compound; symmetry; case; theory; result; measured
SrPuO2Cl; P21/m; -; r2SCAN; volume magnetization μ0M 0.54 T; -
Zn3Ag4Sc2; Fmmm, #69; -; r2SCAN; worst-axis resistivity scaling figure of merit ρ0 × λ 15.0 ×10⁻¹⁶ Ω m²; -
RuSrBa2O6; Fm-3m, #225; -; r2SCAN; "Ba-site Vzz 0.00 ×10²¹ V/m²; Sr-site Vzz 0.00 ×10²¹ V/m²; Ru-site Vzz 0.00 ×10²¹ V/m²; O-site Vzz 2.96 ×10²¹ V/m²; η of the EFG at O 0.00; O quadrupolar coupling magnitude 1.83 MHz"; -
NiSO3·6H2O; R3, #146; -; r2SCAN+U+rVV10 shifted to the HSE06 gap; "refractive index extrapolated to infinite wavelength 1.54; electronic dielectric constant 2.39; index of refraction at 589 nm 1.56; long-wavelength birefringence 0.041; birefringence Δn at 589 nm 0.043; Abbe no. 63"; refractive index 1.552 (single crystal, at 589 nm, in the basal plane)
Ti2Ni3; Cmcm; +1% uniaxial strain along [100]; SG4; atomic volume 12.5 A^3/atom; -
V5W4; P-3m1; -; r2SCAN; formation energy per atom -0.07 eV per atom; -
YbHBr; P4/nmm; -; r2SCAN; bulk modulus K 23 GPa; -
SrCdCu4O6; Pmm2; -; HSE06; atomic volume 12.7 A^3/atom; -